[r2SCAN] Rb4BaBi2 in R3m: cell volume (hexagonal axes) = 1014 Å³, number of formula units Z = 3
[r2SCAN+rVV10] Rb3CuHg2Cl9 in P-3m1: volume of the unit cell = 396.9 Å³, number of atoms in the cell = 15
[r2SCAN+U] BaLa2Fe2O7 in I4/mmm: volume of the conventional unit cell (Z = 2) = 322.8 Å³, volume per atom = 13.45 Å³
[PET-OMAD-S (machine-learned potential)] In₄Sn₄BiSb₃ in P-43m, #215: volume of the unit cell (12 atoms) = 375.7 Å³
[r2SCAN] PtAu6Zn10 in P-31m: unit cell volume (17 atoms) = 267.8 Å³, volume per atom = 15.75 Å³
[rev-vdW-DF2] Cd2Hg2STe3 in P3m1: unit cell volume = 271.5 Å³, number of formula units Z = 1, volume per atom = 33.94 Å³
[PET-OMat-S (machine-learned potential)] CrTi2HfN4 in Cmmm: cell volume V = 158.7 Å³, number of atoms in the cell = 16
[PBEsol] AgAuAs₂O₄ in Pm, #6: unit cell volume (8 atoms) = 113.3 Å³, volume per atom = 14.16 Å³
[r2SCAN+rVV10] Ba4Se2BrCl in P2/m: unit cell volume = 275.6 Å³, number of formula units Z = 1
[r2SCAN] ordered Al₀.₂₅In₀.₂₅Ga₀.₅P₀.₇₅As₀.₂₅ in Pm, #6: volume of the unit cell (8 atoms) = 178.9 Å³, volume per atom = 22.37 Å³
[r2SCAN+rVV10] Hg₂HfCl₆ in P312, #149: unit-cell volume (Z = 1) = 289.0 Å³
[PBE] BC8 germanium: conventional cell volume (16 atoms) = 352.2 Å³
[GFN1-xTB (tight binding)] Ga₃InN₄ in P3m1, #156: volume of the unit cell = 111.4 Å³, number of formula units Z = 1, volume per atom = 13.92 Å³
[r2SCAN+rVV10] Cr₃Bi₂ in R-3m, #166: volume of the conventional unit cell (hexagonal axes) = 542.5 Å³, number of formula units Z = 6
[PBEsol] ScTiCu in P4/nmm, #129: volume of the unit cell (6 atoms) = 100.8 Å³, volume per atom = 16.80 Å³
[HSE06] copper monosulfide in F-43m, #216: conventional cell volume = 139.3 Å³, number of formula units Z = 4
[r2SCAN] tetraindium tritelluride in Pnnm, #58: cell volume V (28 atoms) = 929.4 Å³
[MACE-MPA-0 (machine-learned potential)] ullmannite nickel antimony sulfide: volume of the conventional unit cell (12 atoms) = 211.6 Å³
[r2SCAN+rVV10] GaAl₇P₈ in F-43m, #216: volume of the unit cell = 1303 Å³, number of formula units Z = 4
[LDA] NaAgHgSiSeTe₃ in P1, #1: cell volume V (Z = 1) = 223.5 Å³
[r2SCAN+rVV10] Nb₉Se in C2/m, #12: volume of the unit cell (40 atoms) = 712.4 Å³, volume per atom = 17.81 Å³
[SevenNet-0 (machine-learned potential)] TiV₂Ru in F-43m, #216: volume of the conventional unit cell (Z = 4) = 226.2 Å³
[MACE-MPA-0 (machine-learned potential)] Ca₂Ir₂Al in Immm, #71: conventional cell volume = 207.2 Å³, number of formula units Z = 2
[MEAM (force field)] Fe₂Ni in Cmmm, #65: cell volume = 139.9 Å³, number of atoms in the cell = 12
[LDA] MnRh4CuGa2 in P4/mmm: volume of the conventional unit cell = 102.5 Å³, number of formula units Z = 1, volume per atom = 12.81 Å³
[PBEsol] ZrPd₂In in Fm-3m, #225: unit cell volume = 278.8 Å³, number of formula units Z = 4
[PET-OMat-S (machine-learned potential)] moncheite (platinum ditelluride): unit cell volume = 78.20 Å³, number of atoms in the cell = 3
[r2SCAN] Y₂Pt₃AgGa₄ in P-4m2, #115: unit cell volume = 186.7 Å³, number of formula units Z = 1
[r2SCAN] Ba₄Nb₂₅O₄₀ in P2/m, #10: unit-cell volume (69 atoms) = 900.5 Å³
[MACE-MPA-0 (machine-learned potential)] LaAs3O8 in Cm: volume of the conventional unit cell = 328.4 Å³, number of atoms in the cell = 24
[PBEsol] C49 titanium digermanide: unit-cell volume = 188.6 Å³, number of formula units Z = 4
[HISS] NiRhPt4Al6 in I4/mmm: unit cell volume (Z = 2) = 330.6 Å³